| Formula | Space group | Method | Remark | Result |
|---|---|---|---|---|
| InAgRb2Cl6 double perovskite | Fm-3m | revPBE | - | cell volume V (40 atoms) 1259 Å³ |
| rhombohedral CrW3Zr2 | R-3m | PET-OMat-S (machine-learned potential) | - | cell volume V (hexagonal axes, Z = 3) 320.9 Å³; volume per atom 17.83 Å³ |
| cubic ErP | Fm-3m | PET-OMat-S (machine-learned potential) | not the ground state | cell volume V 176.9 Å³; number of formula units Z 4 |
| cubic PbPtDy | F-43m | MACE-MPA-0 (machine-learned potential) | not the ground state | cell volume V 309.9 Å³; number of formula units Z 4 |
| orthorhombic In3ZnCoCa | Cmcm | DFT-PBE | - | cell volume V 520.1 Å³; number of atoms in the cell 24 |
| Zr2N | R-3m | DFT (LDA) | - | cell volume V (hexagonal axes) 140.9 Å³; number of atoms in the cell 9 |
| trigonal NbNi2Se6 | P-3m1 | r2SCAN+rVV10 | - | cell volume V 177.4 Å³; number of formula units Z 1 |
| Zr28Ti8In8Pb5SnC20Bi6Te | Cm | DFT-r2SCAN | - | cell volume V 2952 Å³; number of atoms in the cell 154 |
| orthorhombic SnBa4TeS4 | Pmn21 | DFT-r2SCAN | - | cell volume V (Z = 2) 662.4 Å³ |
| hexagonal Ta3AsS3 | P63/m | DFT-r2SCAN | - | cell volume V 279.0 Å³; number of formula units Z 2; volume per atom 19.93 Å³ |
| orthorhombic WTiSi2O8 | Imm2 | r2SCAN+rVV10 | - | cell volume V (24 atoms) 222.9 Å³; volume per atom 9.287 Å³ |
| orthorhombic ordered Zr0.75Ti0.25N | Pmmm | PET-OMAD-S (machine-learned potential) | - | cell volume V 89.77 Å³; number of atoms in the cell 8; volume per atom 11.22 Å³ |
| AlBN2 | R3m | MACE-MPA-0 (machine-learned potential) | - | cell volume V (hexagonal axes) 99.68 Å³; number of formula units Z 3; volume per atom 8.307 Å³ |
| HfZr2VN4 | Pmm2 | DFT (LDA) | doubtful | cell volume V 86.30 Å³; number of formula units Z 1 |
| tetragonal GaNbSc | I4/mmm | DFT-PBE | - | cell volume V 232.6 Å³; number of formula units Z 4; volume per atom 19.38 Å³ |
| MgNiAl | Imma | DFT-r2SCAN | - | cell volume V (12 atoms) 175.7 Å³ |
| monoclinic Cu2Ni | C2/m | DFT-PBE | - | cell volume V (12 atoms) 138.4 Å³; volume per atom 11.54 Å³ |
| hexagonal CuRu3 | P-6m2 | DFT-PBEsol | - | cell volume V (4 atoms) 52.20 Å³ |
| orthorhombic ordered PbS0.25Se0.75 | Imma | GFN1-xTB (tight binding) | doubtful: the cells may differ in a second way, such as a distortion that only some of them made, so their differences needn't come from the stated change | cell volume V (32 atoms) 808.3 Å³ |
| orthorhombic In2Al2PAsSb2 | Amm2 | WC | - | cell volume V 448.3 Å³; number of formula units Z 2 |
| hexagonal SnF | P6/mmm | vdW-DF-cx | - | cell volume V (Z = 2) 94.04 Å³ |
| trigonal BiBeSrH | P3m1 | r2SCAN+rVV10 | - | cell volume V (4 atoms) 79.64 Å³ |
| tetragonal In3WMn4 | P4/mmm | MACE-MPA-0 (machine-learned potential) | - | cell volume V 132.8 Å³; number of atoms in the cell 8 |
| trigonal Ga2V3HfN2 | P3m1 | SevenNet-0 (machine-learned potential) | - | cell volume V (Z = 1) 103.0 Å³ |